formula, space group, case, functional, remark, result
beta-Ga2O3, C2/m, F on O's site next to interstitial O, PBE0, the host may rearrange around F_O–O_i(+2); the host may rearrange around F_O–O_i(+1), transition level above valence band (+2/+1) 1.47 eV
C3In2O9, R-3c, -, HSE06 hybrid DFT, -, calculated band gap 5.51 eV
Bi2O8Pb3, C2/m, -, r2SCAN meta-GGA, -, "electrons per atom (filled shells, Pb 6s) 1.3; band centre from the valence band top (filled shells, Pb 6s) -6.82 eV; electrons per atom (filled shells, Pb 6p) 0.9; band centre from the valence band top (filled shells, Pb 6p) -3.54 eV; electrons per atom (filled shells, Bi 6s) 1.8; band centre from the valence band top (filled shells, Bi 6s) -8.69 eV"
Co2Fe, I4/mmm, -, r2SCAN + SOC, -, magnetic anisotropy constant -0.81 MJ/m³; magnetic anisotropy energy -0.057 meV per magnetic atom; spin magnetisation 2.26 T
purple plague (AuAl2), Fm-3m, H_i defect, r2SCAN meta-GGA, -, binding energy of one added H atom -0.98 eV; volume that one added H atom takes up 4.9 Å³; change of the cell's net moment with one H atom added 0.00 μB
In2SnO5, Cmcm, self-trapped hole, r2SCAN meta-GGA, -, trapping energy 0.49 eV; level above valence band 1.58 eV; distortion energy 1.09 eV; hopping barrier 0.20 eV
Sr2Bi2O2Se3, C2/m, -, r2SCAN + SOC, "The undoped crystal's own electrons and holes change the coefficient by 10 μV/K or more up to 10¹⁸ per cm³ at 900 K, and the second set's often at heavier doping and lower temperature too. Those values hang on the gap, and on giving electrons and holes the same relaxation time. r2SCAN usually makes a gap too narrow. HSE06 gives these bands a gap of 1.24 eV", undoped conductivity over relaxation time (600 K) 0.00040 ×10¹⁸ per Ω m s; undoped conductivity over relaxation time (900 K) 0.020 ×10¹⁸ per Ω m s
Ba2Cu2FeO6, C2/m, -, r2SCAN+U, -, site moments (Cu) -0.54 μB; site moments (Fe) 3.67 μB
MoRu6Co3, P3m1, +1% biaxial strain in the (10-10) plane, GGA-PBEsol, -, volume 12.9 Å³ per atom
MnSnGe, I4mm, spins up-up-down-down, GGA-PBEsol, -, density of states within about 0.4 eV of the Fermi level 0.763 states/eV per atom; largest spin moment on one atom 2.382 μB; energy relative to the parallel start 87.21 meV per Mn atom
Hf3NiRu2, P4/mmm, -, r2SCAN meta-GGA, -, plasma frequency 3.20 eV; rms Fermi velocity 4.05 ×10⁵ m/s; resistivity times mean free path 22.0 ×10⁻¹⁶ Ω m²; lowest plasma frequency 3.08 eV; highest plasma frequency 3.26 eV; resistivity times mean free path along best axis 21.5 ×10⁻¹⁶ Ω m²
TaO2(100)/CaTiO3(001) contact, -, -, r2SCAN+rVV10 with HSE06 band edges, this method failed a lab check: a barrier's change between two metals on one substrate, electron barrier 0.235 eV; hole barrier 3.69 eV
TlDySe2, R-3m, -, r2SCAN + SOC, -, "undoped Seebeck coefficient (a, 900 K) 164 μV/K; undoped Seebeck coefficient (c, 900 K) 627 μV/K"
OsSbTe, P21/c, -, r2SCAN + SOC, "The undoped crystal's own electrons and holes change the coefficient by 10 μV/K or more up to 10¹⁹ per cm³ at 900 K, and the second set's often at heavier doping and lower temperature too. Those values hang on the gap, and on giving electrons and holes the same relaxation time. r2SCAN usually makes a gap too narrow. HSE06 gives these bands a gap of 1.34 eV", undoped Seebeck coefficient (600 K) 67 μV/K; undoped Seebeck coefficient (900 K) 48 μV/K
H6K2O6Po, R-3, -, r2SCAN shifted to the HSE06 gap, -, refractive index at long wavelengths 1.80; electronic permittivity 3.23; refractive index at 589 nm 1.84; birefringence at long wavelengths 0.005; birefringence at 589 nm 0.008; Abbe number 25
Ag2BaIn2Mg, P-3m1, -, r2SCAN meta-GGA, -, elastic constant (C11) 91.1 GPa; elastic constant (C12) 42.8 GPa; elastic constant (C13) 23.0 GPa; elastic constant (C33) 71.1 GPa; elastic constant (C44) 17.3 GPa; elastic constant (C14) 5.3 GPa
O12Pu3Rb2Sr, P-1, -, r2SCAN meta-GGA, -, net spin moment (with spin-orbit coupling) 1.90 μB per formula unit
Sc4HfNi5, P4/mmm, -, HSE06 hybrid DFT, -, density of states within about 0.2 eV of the Fermi level 0.428 states/eV per atom
Al2ScSi2, P-3m1, "(11-20) facet, 10.3 Å film", GGA-PBEsol, -, density of states within about 0.2 eV of the Fermi level 0.373 states/eV per atom
Cl6CsMnPb, P1, -, r2SCAN+U+rVV10, -, electron density of states mass 3.0 m_e; effective density of conduction states at 300 K 1.3e+20 per cm³; distance to the next conduction band of its spin 3.00 eV; distance to the conduction bottom of the other spin 2.42 eV; hole mass 2.8 m_e; hole density of states mass 4.6 m_e
C16H20MnN10O4S2, P-1, -, HSE06 hybrid DFT, -, calculated band gap 3.32 eV
Cu2NiSn2, P-6m2, on the lattice of PdCu2Sn2, GGA-PBEsol, -, lowest optical phonon at the zone centre (negative if imaginary) 67.24 cm⁻¹
Cu4Ga3InSr2, P-4m2, -, r2SCAN meta-GGA, -, absorption of a small sphere in water (400 to 700 nm) 29 μm²/μm³; absorption of a small sphere in water (700 to 1350 nm) 4.3 μm²/μm³
L12-ordered CoNi3, -, +0.8% biaxial strain in the (001) plane, HSE06 hybrid DFT, -, calculated band gap 0.00 eV